{"compound": "indium gallium phosphide In2GaP3", "space_group": "No. 44", "method": "GGA-PBEsol", "volume of the unit cell [Å³]": 282.0, "number of formula units Z": 2, "volume per atom [Å³]": 23.50}
{"compound": "Sm3GaO6", "space_group": "Cmc21", "method": "r2SCAN+rVV10", "volume of the unit cell [Å³]": 564.4, "number of formula units Z": 4, "volume per atom [Å³]": 14.11}
{"compound": "MoNi2Zn", "space_group": "P4/mmm", "method": "HSE", "volume of the unit cell (4 atoms) [Å³]": 48.90, "volume per atom [Å³]": 12.22}
{"compound": "Al4Sb3As", "space_group": "Pm-3m", "method": "OFR2", "volume of the unit cell (8 atoms) [Å³]": 175.7}
{"compound": "Ag2ZnGeTe2Se2", "space_group": "No. 1", "method": "r²SCAN", "volume of the unit cell (8 atoms) [Å³]": 220.5, "volume per atom [Å³]": 27.57}
{"compound": "Mg-Sc-Cu-Ni compound MgSc5CuNi5", "space_group": "No. 8", "method": "PET-OMat-S (machine-learned potential)", "volume of the unit cell (Z = 2) [Å³]": 379.4}
{"compound": "(NH4)2Mg3(SO4)3(OH)2·2H2O", "space_group": "No. 36", "method": "r2SCAN+rVV10", "volume of the unit cell [Å³]": 1307, "number of atoms in the cell": 152}
{"compound": "Cd3Hg3Se2S4", "space_group": "Cm", "method": "PET-MAD-S 1.6 (machine-learned potential)", "volume of the unit cell (24 atoms) [Å³]": 645.9}
{"compound": "Sc-Zr-In compound ScZr4In", "space_group": "No. 65", "method": "rev-vdW-DF2", "volume of the unit cell [Å³]": 273.5, "number of atoms in the cell": 12}
{"compound": "Si4GeSn3", "space_group": "Cm", "method": "r²SCAN", "volume of the unit cell [Å³]": 409.0, "number of formula units Z": 2}
{"compound": "Sr2MnSbO6", "space_group": "No. 87", "method": "r2SCAN+U", "volume of the unit cell [Å³]": 249.8, "number of formula units Z": 2}
{"compound": "Cu2CdSnTe2S2", "space_group": "No. 42", "method": "r2SCAN+rVV10", "volume of the unit cell (Z = 4) [Å³]": 802.2}
{"compound": "CaYNiO4", "space_group": "I4mm", "method": "r2SCAN+U", "volume of the unit cell [Å³]": 161.1, "number of atoms in the cell": 14}
{"compound": "CaY2HfTe6", "space_group": "C2/m", "method": "r2SCAN+rVV10", "volume of the unit cell (40 atoms) [Å³]": 1332}
{"compound": "titanium germanide Ti2Ge", "space_group": "No. 194", "method": "r2SCAN+rVV10", "volume of the unit cell (6 atoms) [Å³]": 92.94}
{"compound": "lead titanium oxide Pb3Ti2O7", "space_group": "No. 139", "method": "r2SCAN+rVV10", "volume of the unit cell [Å³]": 315.8, "number of atoms in the cell": 24}
{"compound": "L10 PtZn", "method": "r²SCAN", "volume of the unit cell [Å³]": 28.30, "number of atoms in the cell": 2}
{"compound": "yttrium sulfide Y5S7", "space_group": "No. 12", "method": "MACE-MPA-0 (machine-learned potential)", "volume of the unit cell (Z = 2) [Å³]": 551.7}
{"compound": "barium tin germanide Ba3Sn2Ge2", "space_group": "No. 71", "method": "GGA-PBEsol", "volume of the unit cell (Z = 2) [Å³]": 464.6}
{"compound": "lanthanum silver antimonide LaAg3Sb2", "space_group": "No. 164", "method": "GGA-PBEsol", "volume of the unit cell [Å³]": 136.1, "number of atoms in the cell": 6, "volume per atom [Å³]": 22.69}
{"compound": "wurtzite mercury(II) sulfide", "method": "PET-OMAD-S (machine-learned potential)", "volume of the unit cell (Z = 2) [Å³]": 101.3}
{"compound": "K2MgSiS4", "space_group": "No. 121", "method": "AM05", "volume of the unit cell (Z = 2) [Å³]": 377.6}
{"compound": "Heusler Co2FeSn", "space_group": "No. 225", "method": "GGA-PBE", "volume of the unit cell (16 atoms) [Å³]": 215.7, "volume per atom [Å³]": 13.48}
{"compound": "GaSeI", "space_group": "No. 29", "method": "r2SCAN+D4", "volume of the unit cell (12 atoms) [Å³]": 391.0}
{"compound": "CaGa2N2", "space_group": "P63/mmc", "method": "HSE", "volume of the unit cell [Å³]": 131.9, "number of formula units Z": 2}
{"compound": "indium gallium nitride In3Ga2N5", "space_group": "No. 8", "method": "PET-OMAD-S (machine-learned potential)", "volume of the unit cell (20 atoms) [Å³]": 274.9}
{"compound": "barium aluminum lead sulfide Ba2AlPbS6", "space_group": "No. 123", "method": "MACE-MPA-0 (machine-learned potential)", "volume of the unit cell [Å³]": 256.5, "number of formula units Z": 1}
{"compound": "LiCa7Zr8(BO3)16", "space_group": "No. 1", "method": "PBE0", "volume of the unit cell (80 atoms) [Å³]": 912.0}
{"compound": "cobalt oxide Co7O12", "space_group": "No. 146", "method": "r2SCAN+rVV10", "volume of the unit cell (hexagonal axes, Z = 3) [Å³]": 491.3}
{"compound": "Pu-Al compound PuAl2", "space_group": "No. 191", "method": "rMS-RPBEl", "remark": "not the ground state", "volume of the unit cell [Å³]": 59.77, "number of formula units Z": 1}
{"compound": "WTaGe2Si2", "space_group": "No. 38", "method": "r²SCAN", "volume of the unit cell (Z = 2) [Å³]": 176.8, "volume per atom [Å³]": 14.74}
{"compound": "Zr-Ta-Cr compound Zr3TaCr8", "space_group": "No. 160", "method": "r²SCAN", "volume of the unit cell (hexagonal axes) [Å³]": 530.6, "number of formula units Z": 3}